Simulation summary

Calculations on NaLi3Cu4S4 in C2/m with PET-OMat-S+D3(BJ) (machine-learned potential) (remark: doubtful: it relaxed to a cell whose proportions differ from the given one's by over 8%) yield a volume of the conventional unit cell (24 atoms) of 334.4 Å³ and a volume per atom of 13.93 Å³.
With DFT (r2SCAN), we obtain for KCuO2 (potassium cuprate(III)) in Cmcm a unit cell volume of 276.2 Å³, a number of formula units Z of 4 and a volume per atom of 17.26 Å³.
Calculations on LaBiRu2O6 in R32 with DFT (PBEsol) yield a unit cell volume (hexagonal axes) of 359.8 Å³ and a number of atoms in the cell of 30.
Calculations on Y2Sc3S4 in P-3m1 with DFT (r2SCAN) yield a cell volume V of 183.5 Å³ and a number of atoms in the cell of 9.
With DFT (PBEsol), we obtain for RuFe in Cm (remark: doubtful) a unit-cell volume (Z = 6) of 140.9 Å³.
With DFT (r2SCAN), we obtain for Na2SiO2Te in P2_1 a unit-cell volume (Z = 2) of 245.2 Å³.
Calculations on Hf3Mo4 in I4/mmm with DFT (r2SCAN) yield a cell volume (14 atoms) of 248.4 Å³.
With DFT (r2SCAN), we obtain for Rb4WRe2O12 in P-3m1 a volume of the unit cell (Z = 2) of 744.0 Å³ and a volume per atom of 19.58 Å³.
With optB88-vdW, we obtain for In2NSb in P3m1 a unit cell volume (Z = 1) of 102.3 Å³ and a volume per atom of 25.58 Å³.
Calculations on Sc3Ti2Pt3 in P6_3/mcm with DFT (r2SCAN) yield a conventional cell volume of 292.2 Å³ and a number of atoms in the cell of 16.
Calculations on V2PdSi2 in Immm with DFT (r2SCAN) yield a cell volume V of 136.3 Å³, a number of atoms in the cell of 10 and a volume per atom of 13.63 Å³.
With DFT (PBEsol), we obtain for TaSiC2 in P3m1 a conventional cell volume (Z = 3) of 146.2 Å³.